Computed values

formula  method  remark  harmonic heat capacity (100 K) [J/(g K)]  harmonic heat capacity (150 K) [J/(g K)]  harmonic heat capacity (200 K) [J/(g K)]  harmonic heat capacity (250 K) [J/(g K)]  harmonic heat capacity (300 K) [J/(g K)]  harmonic heat capacity (400 K) [J/(g K)]
non-crystalline Ge<sub>25</sub>Ga<sub>20</sub>As<sub>6</sub>Se<sub>49</sub>  r2SCAN+rVV10  a learned potential made the glass  0.225  0.272  0.295  0.307  0.314  0.321
non-crystalline Al<sub>0.45</sub>Sr<sub>0.27</sub>Si<sub>0.23</sub>Ba<sub>0.05</sub>O<sub>0.853</sub>N<sub>0.401</sub>  r2SCAN+rVV10  a learned potential made the glass  0.221  0.332  0.424  0.498  0.557  0.640
non-crystalline Ge<sub>10</sub>As<sub>5</sub>Te<sub>85</sub>  r2SCAN+rVV10  a learned potential made the glass  0.172  0.190  0.198  0.202  0.204  0.206
non-crystalline Sb<sub>37</sub>Te<sub>63</sub>  r2SCAN+rVV10  a learned potential made the glass  0.170  0.185  0.190  0.193  0.195  0.197